Calculated properties

r2SCAN run on La2Ir3Al in R-3m finished: energy of formation = -0.87 eV/atom
PBEsol run on YRh3Al2 in P6/mmm finished: energy of formation = -0.86 eV/atom
PBEsol run on Cu2HgGeSeTe3 in Cm finished: energy of formation = -0.13 eV/atom
r2SCAN run on La3Ir2B2N3 in I4/mmm finished: energy of formation = -1.30 eV/atom